Formula & Symmetry & Theory & Result \\
\hline
Ga2TeSSe & Cc & MACE-MPA-0 (machine-learned potential) & unit cell volume (20 atoms) 549.0 Å³; volume per atom 27.45 Å³ \\
Li$_4$HF$_3$ & Pm$\bar{3}$m, No. 221 & AFQMC & conventional cell volume (8 atoms) 63.99 Å³ \\